Crystal; Symmetry; Case; Theory; Remark; Result
Na2BiSbS4; P2/m; -; DFT-r2SCAN; -; "mean Bader effective charge Q_B of Na 0.86 e; mean Bader effective charge Q_B of Bi 1.39 e; mean Bader effective charge Q_B of Sb 1.30 e; mean Bader effective charge Q_B of S -1.10 e"
Nd(SO4)(OH) (neodymium hydroxysulfate); No. 14; Nd vacancy; r2SCAN with HSE06 band edges; -; "zero-phonon line (ZPL) for electron capture at q = -1 4.54 eV; reorganisation energy λ for electron capture by a centre of charge -1 4.41 eV"
Nd3CBr5; P-1; -; r2SCAN+rVV10; -; V/N 30.1 A^3/atom
AlNiSc4; No. 216; -; DFT-r2SCAN; -; "ħω_p 1.02 eV; RMS Fermi velocity 0.99 ×10⁵ m/s; interconnect figure of merit ρλ 54.4 ×10⁻¹⁶ Ω m²; spin polarization P of the electric current 0.0 %"
Li2Mo3S4; No. 1; -; r2SCAN shifted to the HSE06 gap; -; "n(0) 3.32; electronic contribution to the dielectric constant 11.0; n(589 nm) 3.91; static electronic birefringence 0.068; optical anisotropy Δn (589 nm) 0.144; direct absorption onset at α = 1 μm⁻¹ 2.29 eV"
AsSc4Te3; No. 65; -; DFT-r2SCAN; -; "real permittivity ε′ at 633 nm 4.2; imaginary part of the dielectric function at 633 nm 6.1"
AgAsIn2Se2(103) surface; No. 119; terminated by a half-occupied layer of AsSe2, with AgIn2 beneath; r2SCAN+rVV10; -; electron work function 4.63 eV
Cd2GeN4Si; No. 121; (001)-plane biaxial strain: -1.5%; PET-OMAD-S (machine-learned potential); -; "strain energy per atom 4.525 meV/atom; mean in-plane normal stress in the tension-positive convention -3.985 GPa"
Cd2HgS2Se; No. 44; -; r2SCAN+rVV10; -; V/N 26.3 A^3/atom
NaRbS; No. 129; N substituting for S; DFT-HSE06; further charges may be stable; "(0/+1) level relative to the valence band maximum 1.33 eV; (0/+1) level's depth below the conduction band minimum 2.13 eV; (−1/0) level relative to the valence band maximum 2.97 eV; (−1/0) level's depth below the conduction band minimum 0.50 eV"
α-aluminum oxide; -; defect pair of an O vacancy and Ge substituting for Al; DFT-HSE06; "Ge_Al–v_O can rearrange into a lower defect; shallow levels aren't counted"; maximum stable defect charge q 3 e
Co4IrS8; No. 12; -; DFT-r2SCAN; -; V/N 15.4 A^3/atom
VO(S2O7)(SO4); P-1; -; r2SCAN+rVV10; -; bulk modulus K 22 GPa
I5KPb2; No. 140; -; r2SCAN+rVV10; -; "avg. on-site spring constant k of K 13 N/m; avg. on-site spring constant k of Pb 39 N/m; avg. on-site spring constant k of I 40 N/m"
Ni4B3 on SiGe(110); -; -; DFT-r2SCAN; -; interface energy per unit area 0.77 J m⁻²
MgHfTe2Br2; P-3m1; -; r2SCAN+D4; -; V/N 29.8 A^3/atom
BiKP2S6; No. 4; T = 300 K; DFT-r2SCAN; -; "lattice thermal conductivity (κ_l) along [100] 0.59 W m-1 K-1; κ_ph ∥ b 0.52 W m-1 K-1; LTC along the c-axis 0.40 W m-1 K-1"
C10H6CoN6NaO8; No. 2; -; r2SCAN+rVV10; -; "mean Bader basin volume V_Bader of Na 8.5 Å^3; mean Bader basin volume V_Bader of Co 7.3 Å^3; mean Bader basin volume V_Bader of C 8.2 Å^3; mean Bader basin volume V_Bader of O 15.7 Å^3; mean Bader basin volume V_Bader of N 11.4 Å^3; mean Bader basin volume V_Bader of H 5.4 Å^3"
Mn2PtSe6; No. 12; -; r2SCAN+rVV10; -; "energy above the convex hull 21 meV/atom; cohesive energy 3.83 eV per atom; density ρ 6.51 g/cm^3; formation energy per atom including spin-orbit coupling -0.580 eV per atom"
Al2GePd5; No. 55; -; DFT-r2SCAN; -; "N_4d(E_F) of Pd in states/(eV·Pd atom) 0.28; N_3p(E_F) of Al in states/(eV·Al atom) 0.42; N_4s(E_F) of Ge in states/(eV·Ge atom) 0.077; N_4p(E_F) of Ge in states/(eV·Ge atom) 0.30"
AgB2CuS4; No. 82; (100)-plane biaxial strain: +2.4%; DFT (LDA); -; lowest zone-center optical phonon frequency (negative if imaginary) 68.91 cm-1
AlGa2LiMgTe4; No. 14; -; DFT-HSE06; -; computed band gap E_g 0.88 eV
Au4Cu3NiSn4; No. 47; neutral Sn-on-Cu antisite defect (site 3 of 3), periodic cell with 24 atoms; r2SCAN+SOC; -; electronic density of states near the Fermi level (within about 0.4 eV) 0.361 states/eV per atom
zinc-blende ZnS; -; Ga diffusing interstitially, +3 charge state; DFT-HSE06; -; migration barrier for 3D percolation 2.14 eV
InMg2N4Sb; No. 31; Al substituting for Mg, assuming phase equilibrium with the bulk decomposition products; r2SCAN with HSE06 band edges; -; "formation energy at the VBM for charge state +1 -1.27 eV; formation energy at the VBM for charge state 0 0.94 eV"
Cl6Se4Yb; No. 2; -; r2SCAN+rVV10; -; "N_5d(E_F) of Yb in states/(eV·Yb atom) 0.015; N_4f(E_F) of Yb in states/(eV·Yb atom) 3.51; N_4p(E_F) of Se in states/(eV·Se atom) 0.21; N_3p(E_F) of Cl in states/(eV·Cl atom) 0.11"
H4Li2O6Te; No. 15; -; DFT-HSE06; -; computed band gap E_g 5.09 eV
Be2C; Fm-3m; -; PBE+D3; -; bulk modulus K 214 GPa
jeppeite (K2Ti6O13); C2/m; (110) surface; DFT-r2SCAN; -; adsorption energy of intact H2 (r²SCAN) -0.11 eV
MgP4Si2Zn; No. 82; T = 600 K; DFT-r2SCAN; -; "lattice thermal conductivity (κ_l) along [100] 8.7 W m-1 K-1; κ_ph ∥ b 8.7 W m-1 K-1; LTC along the c-axis 8.8 W m-1 K-1"
LiIn2SnBr5; Cmc21; -; r2SCAN+rVV10; -; ΔH_f -0.97 eV per atom
AsF7Pb; No. 2; -; r2SCAN+rVV10; -; "NN As–F separation 1.73 angstrom; NN Pb–F separation 2.29 angstrom"